Computed values

| Crystal | Symmetry | Theory | Intraband plasma frequency [eV] | Root mean square (RMS) electron velocity on the Fermi surface [×10⁵ m/s] | λ × ρ$_{0}$ [×10⁻¹⁶ Ω m²] | Minimum plasma frequency [eV] | Highest plasma frequency ω$_{p}$ in any direction [eV] | Best-axis ρλ [×10⁻¹⁶ Ω m²] |
|---|---|---|---|---|---|---|---|---|
| Zr$_{6}$AlSb$_{2}$ | #189 | r²SCAN | 2.02 | 3.42 | 42.1 | 1.39 | 2.88 | 21.1 |